{"compound": "hexagonal Zn2InCrS5", "space_group": "P63/mmc, no. 194", "method": "r2SCAN+rVV10", "remark": "the magnetic order is undecided", "magnetic moment per formula unit [μB]": 3.00}
{"compound": "monoclinic La2HgO2S2", "space_group": "C2/m, no. 12", "method": "r2SCAN", "net magnetic moment [μB per formula unit]": 0.00}
{"compound": "orthorhombic Co5Ag3", "space_group": "Pmm2, no. 25", "method": "r2SCAN", "remark": "another spin order may be lower", "net moment [μB/formula unit]": 9.36}
{"compound": "tetragonal FeCoNi8", "space_group": "P4/m, no. 83", "method": "PBEsol+SOC", "remark": "another spin order may be lower", "magnetic moment [μB per formula unit]": 9.19}
{"compound": "tetragonal Fe6ZnGe", "space_group": "P4/mmm, no. 123", "method": "LDA", "remark": "another spin order may be lower", "total magnetic moment per formula unit [μB]": 13.48}
{"compound": "Na3WH8", "space_group": "I-42m", "method": "r2SCAN", "net magnetic moment [μB per formula unit]": 0.00}
{"compound": "monoclinic Ca2Cu2HfS5", "space_group": "C2/m, no. 12", "method": "r2SCAN", "total magnetic moment per formula unit [μB]": 0.00}
{"compound": "tetragonal Cr3SnP", "space_group": "P-421m, no. 113", "method": "LDA", "remark": "doubtful; another spin order may be lower", "magnetic moment [μB per formula unit]": 0.88}
{"compound": "HgCoCl4", "space_group": "P-42c", "method": "r2SCAN+U+rVV10", "total magnetic moment per formula unit [μB]": 3.0}
{"compound": "orthorhombic CrCo2Pd6", "space_group": "Fmmm, no. 69", "method": "r2SCAN", "magnetic moment per formula unit [μB]": 1.84}
{"compound": "orthorhombic LiHf2O4F", "space_group": "Cmcm, no. 63", "method": "HSE06", "net magnetic moment per f.u. [Bohr magnetons]": 0.00}
{"compound": "trigonal Pr2O2S", "space_group": "P-3m1, no. 164", "method": "MGGAC", "remark": "other calculations of this phase find no net moment", "total spin moment [μB per formula unit]": 4.0}
{"compound": "tetragonal Co2B", "space_group": "I4/mcm, no. 140", "method": "HSE06+D3", "magnetic moment [μB per formula unit]": 0.14}
{"compound": "tetragonal BaBrCl", "space_group": "P4/nmm, no. 129", "method": "r2SCAN+rVV10", "magnetic moment [μB per formula unit]": 0.00}
{"compound": "cubic AcTcGe3", "space_group": "Pm-3n, no. 223", "method": "r2SCAN", "remark": "the magnetic order is undecided", "total spin moment per formula unit [μB]": 0.09}
{"compound": "monoclinic PdOsSb2Se2", "space_group": "P21, no. 4", "method": "PBEsol", "magnetic moment [μB per formula unit]": 0.00}